DFT results

Task: estimate the DFT-PBEsol result for NaTmS2 in R-3m.
Answer: cell volume (hexagonal axes, Z = 3) 259.3 Å³

Task: estimate the DFT (LDA) result for tetragonal BaFeP₂Rh in I4̄m2.
Answer: cell volume 179.6 Å³, number of formula units Z 2 and volume per atom 17.96 Å³

Task: estimate the DFT-PBEsol result for rhombohedral AlO₆ScY₂ in R3̄.
Answer: cell volume (hexagonal axes, Z = 3) 336.7 Å³

Q: What does DFT-r2SCAN give for Ca7LaZn2 in Amm2?
A: The cell volume (20 atoms) is 700.3 Å³.

Q: What does DFT-r2SCAN give for monoclinic Br₂CCaN₂Yb in Cm?
A: The cell volume (14 atoms) is 279.9 Å³.

Task: estimate the r²SCAN+rVV10 result for monoclinic Bi₃Ge₂SbSe₈ in Pm.
Answer: cell volume 378.5 Å³ and number of atoms in the cell 14

Task: estimate the r²SCAN+U+rVV10 result for trigonal Br₆TcV in P31m.
Answer: cell volume 224.5 Å³ and number of atoms in the cell 8

Q: What does CAM-B3LYP give for tetragonal As₄Mg₂PbSi in I4̄?
A: The cell volume is 416.3 Å³ and the number of formula units Z is 2.

Q: What does DFT-PBEsol give for tetragonal CrMoPt₈ in P4/m?
A: The cell volume is 147.1 Å³, the number of atoms in the cell is 10 and the volume per atom is 14.71 Å³.

Q: What does revPBE give for calcite-type iron(II) carbonate?
A: The cell volume (hexagonal axes, Z = 6) is 310.8 Å³ and the volume per atom is 10.36 Å³.

Task: estimate the WC result for tetragonal AsCaCs in P4/nmm.
Answer: cell volume (Z = 2) 215.7 Å³ and volume per atom 35.95 Å³

Q: What does DFT-r2SCAN give for hexagonal C₄₈Cr₄₇Sb in P6̄2m?
A: The cell volume is 794.9 Å³ and the number of atoms in the cell is 96.

Task: estimate the DFT-PBEsol result for tetragonal AgBO₄Pb in I4̄.
Answer: cell volume 192.4 Å³, number of formula units Z 2 and volume per atom 13.74 Å³

Q: What does r²SCAN+D3(BJ) give for Gd2CuO4 in I4/mmm?
A: The cell volume (Z = 2) is 176.8 Å³.

Task: estimate the r²SCAN+rVV10 result for CaF2-type platinum dialuminide.
Answer: cell volume (12 atoms) 204.3 Å³ and volume per atom 17.03 Å³

Task: estimate the DFT-PBEsol result for rhombohedral NiRu₃Sc₂ in R3̄m.
Answer: cell volume (hexagonal axes) 273.3 Å³ and number of atoms in the cell 18

Task: estimate the DFT-PBEsol result for Ti6CO2 in P-31m.
Answer: cell volume 108.8 Å³ and number of formula units Z 1

Q: What does DFT (LDA) give for Ti2TaNbGe4As4 in I4mm?
A: The cell volume is 388.6 Å³, the number of atoms in the cell is 24 and the volume per atom is 16.19 Å³.

Q: What does PET-OMat-S (machine-learned potential) give for tetragonal MnNa₂Se₄Si in P4̄?
A: The cell volume (8 atoms) is 217.7 Å³.

Q: What does DFT-PBE give for tetragonal AsB₂Cr₄Mn in I4/mcm?
A: The cell volume is 333.4 Å³ and the number of atoms in the cell is 32.

Task: estimate the PET-MAD-S 1.6 (machine-learned potential) result for tetragonal Al₂GeMgN₄ in I4̄.
Answer: cell volume (Z = 2) 176.6 Å³

Task: estimate the DFT-r2SCAN result for Hf5MoCo4 in P4/mmm.
Answer: cell volume (Z = 1) 163.7 Å³ and volume per atom 16.37 Å³

Task: estimate the PW91 result for tetragonal HfO₆PbSr₂ in I4/m.
Answer: cell volume (Z = 2) 294.8 Å³

Task: estimate the DFT-r2SCAN result for tetragonal CaP₂Pd₄ in P4₂/mnm.
Answer: cell volume 224.6 Å³, number of atoms in the cell 14 and volume per atom 16.04 Å³

Task: estimate the r²SCAN+rVV10 result for orthorhombic GeO₄Sn in Cmmm.
Answer: cell volume 127.2 Å³ and number of formula units Z 2

Task: estimate the DFT-PBEsol result for trigonal CsF₆LaSn in P321.
Answer: cell volume (18 atoms) 307.0 Å³ and volume per atom 17.06 Å³

Task: estimate the HISS result for orthorhombic Al₆Co₂Rh₃Ru in Pmm2.
Answer: cell volume 147.7 Å³, number of formula units Z 1 and volume per atom 12.31 Å³

Task: estimate the DFT-r2SCAN result for triclinic Ba₁₃Mg₂ in P1̄.
Answer: cell volume (15 atoms) 912.2 Å³

Task: estimate the DFT-r2SCAN result for Cd2Ge in Fm-3m.
Answer: cell volume 278.1 Å³ and number of atoms in the cell 12

Q: What does DFT-r2SCAN give for rhombohedral Ga₅Rh₄Ru in R3̄m?
A: The cell volume (hexagonal axes, 30 atoms) is 404.4 Å³.

Q: What does PET-MAD-S 1.6 (machine-learned potential) give for rhombohedral CsLaSeTe in R3m?
A: The cell volume (hexagonal axes, Z = 3) is 476.0 Å³.

Task: estimate the optPBE-vdW result for monoclinic Ba₃Se₂Sr₃Te₄ in C2.
Answer: cell volume 933.9 Å³ and number of atoms in the cell 24